Calculated properties

compound, symmetry, functional, remark, result
monoclinic Ra2BiTaO6, C2/m, r²SCAN shifted to the HSE06 gap + spin-orbit coupling, -, n(0) 2.25; high-frequency relative permittivity 5.04; real refractive index (589 nm) 2.34; birefringence Δn at long wavelengths 0.003; birefringence Δn at 589 nm 0.002; constringence 15
"AlAs0.5P0.3125Sb0.1875/InxAl1−xP (x = 0.4375) heterostructure, (001) orientation, at the in-plane lattice constant of GaAs", -, HSE06 + spin-orbit coupling, -, hole barrier from AlAs0.5P0.3125Sb0.1875 into In0.4375Al0.5625P 0.537 eV; calculated energy gap of AlAs0.5P0.3125Sb0.1875 1.597 eV; calculated energy gap of In0.4375Al0.5625P 2.177 eV
Cs4CdSb2Cl12, R-3m, r²SCAN+rVV10, -, phonon free energy at 50 K 19 meV per atom; phonon free energy at 100 K 10 meV per atom; phonon free energy at 200 K -21 meV per atom; phonon free energy at 298 K -64 meV per atom; phonon free energy at 600 K -239 meV per atom; phonon free energy at 1000 K -531 meV per atom
"F-43m CdSe(110) deposited on P-4m2 InGaAs2(112) [zincblende (110)], coincidence cell 2", -, HSE06 hybrid DFT, not checked against measurements, hole barrier from CdSe into InGaAs2 -0.96 eV; electron barrier from InGaAs2 into CdSe -0.16 eV
monoclinic BiInS, C2/m, r²SCAN shifted to the HSE06 gap + spin-orbit coupling, -, n(0) 3.53; high-frequency relative permittivity 12.4; real refractive index (589 nm) 3.63; birefringence Δn at long wavelengths 0.806; birefringence Δn at 589 nm 0.652; photon energy at which the direct absorption coefficient reaches 1 μm⁻¹ 0.61 eV
GaBi, P21/m, r²SCAN+rVV10, -, bulk resistivity times mean free path along the axis where the product is largest 22.8 ×10⁻¹⁶ Ω m²
C9H5CrFO3, P21/c, r²SCAN+rVV10, -, shortest H–C bond length 1.08 Å; shortest C–O bond length 1.16 Å; shortest C–F bond length 1.34 Å; shortest Cr–C bond length 1.81 Å
rhombohedral C8H24F6N2Tc, R-3, r²SCAN+rVV10, -, single-crystal elastic constant C15 -0.2 GPa